Crystal, Symmetry, Theory, Result
KrF2, I4/mmm, PBE0, volume of the conventional unit cell 132.0 Å³; number of formula units Z 2
ordered CdTe0.2Se0.8, I-4m2, DFT-r2SCAN, volume of the conventional unit cell (20 atoms) 601.0 Å³
YAlNb2O8, C2, SevenNet-0 (machine-learned potential), volume of the conventional unit cell 270.2 Å³; number of formula units Z 2
D03 LaMg3, -, DFT-r2SCAN, volume of the conventional unit cell 420.2 Å³; number of atoms in the cell 16